Simulation summary

[PBEsol+DMFT] Fe2TaS4 [No. 8], using the VFe2S4 cell parameters (remark: doubtful: the result may owe much to the strain of another method's geometry): electronic heat capacity coefficient γ = 16.646 mJ/(mol K²)